Within r2SCAN, Mn₃OsB (P4mm) is found to have a total magnetic moment per atom of 0.00 μB/atom. Within r²SCAN+U, Al2Ti3O5 (P-1) is found to have a total magnetic moment per atom of 0.00 μB/atom. Within r²SCAN+U, Ca₂MnRuO₆ (P2₁/c) is found to have a total magnetic moment per atom of 0.10 μB/atom. Within HSE06+D3, molybdenum(III) bromide (Pmmn) (remark: in its own antiferromagnetic order) is found to have a total magnetic moment per atom of 0.00 μB/atom. Within SOGGA, the (100) surface of U2Pd2In (P4/mbm) (11.2 Å film) is found to have a total magnetic moment per atom of 0.97 μB/atom. Hf₂CrMn₃ (R-3m) was studied in PBEsol, where its total magnetic moment per atom equals 0.31 μB/atom. ordered Cs₀.₅Li₀.₅BeI₁.₅Cl₁.₅ (P1) was studied in r²SCAN+rVV10, where its total magnetic moment per atom equals 0.00 μB/atom. LiPaVO₅ (C2/c) was studied in r2SCAN, where its total magnetic moment per atom equals 0.12 μB/atom. Within HSE12s, L10 MnPd (P4/mmm) is found to have a total magnetic moment per atom of 0.00 μB/atom. Within r2SCAN, MnPt₅Cu₄ (Pmma) is found to have a total magnetic moment per atom of 0.00 μB/atom. Ba₂MnB₂O₆ (C2/m) (spins alternating (110) planes) was studied in LDA+U, where its total magnetic moment per atom equals 0.00 μB/atom. manganese perrhenate (P-3m1) (+1.5% biaxial strain in the (0001) plane) was studied in LDA+U (remark: not the ground state), where its total magnetic moment per atom equals 0.45 μB/atom. Within r2SCAN, Rb₂Zn₂ThSeS₄ (Cmc2₁) is found to have a total magnetic moment per atom of 0.00 μB/atom. Within r²SCAN+rVV10, La₂Y₂CSb₂ (I4/mmm) is found to have a total magnetic moment per atom of 0.11 μB/atom. Sc₂NiAlO₆ (R3) was studied in r2SCAN, where its total magnetic moment per atom equals 0.10 μB/atom. W₂VSe₄Te₂ (P3m1) was studied in vdW-DF-cx, where its total magnetic moment per atom equals 0.10 μB/atom. Within r²SCAN+U, Ni₆PtO₈ (Fm-3m) is found to have a total magnetic moment per atom of 0.00 μB/atom. zirconium cobalt (Pnma) was studied in r2SCAN, where its total magnetic moment per atom equals 0.00 μB/atom. Y₅In (Cm) was studied in r2SCAN, where its total magnetic moment per atom equals 0.00 μB/atom. chalcopyrite LiGaTe2 (I-42d) was studied in r2SCAN, where its total magnetic moment per atom equals 0.00 μB/atom. Within r2SCAN, Mg₂CrN₃ (C2/c) is found to have a total magnetic moment per atom of 0.17 μB/atom. Sc₆ZnTe₂ (Pnma) was studied in r2SCAN (remark: the magnetic order is undecided), where its total magnetic moment per atom equals 0.03 μB/atom. Y12Ru3In2 (I4/mmm) was studied in r2SCAN, where its total magnetic moment per atom equals 0.08 μB/atom. Within r²SCAN+U, CeFe₂GeO₆ (C2/m) is found to have a total magnetic moment per atom of 0.00 μB/atom. Tl₅Rh₂Cl₁₂ (C2/m) was studied in r²SCAN+rVV10, where its total magnetic moment per atom equals 0.00 μB/atom. Bi4Cr3RhO12 (R3) was studied in r²SCAN+U, where its total magnetic moment per atom equals 0.15 μB/atom. EuMg₅ (C2/m) was studied in HSE06, where its total magnetic moment per atom equals 1.24 μB/atom. Within r2SCAN, NiPt₃Ga (Cmcm) is found to have a total magnetic moment per atom of 0.24 μB/atom. Within r2SCAN, Fe₂Rh₅Ir (I4/mmm) is found to have a total magnetic moment per atom of 0.00 μB/atom. Within r²SCAN+U+rVV10, CoTcO₄Cl (P-1) is found to have a total magnetic moment per atom of 0.43 μB/atom. Ni₅Ge (Cmmm) was studied in r2SCAN, where its total magnetic moment per atom equals 0.31 μB/atom. Within r2SCAN, VPb2I6 (C2/m) (on the lattice of VSn2I6) is found to have a total magnetic moment per atom of 0.33 μB/atom.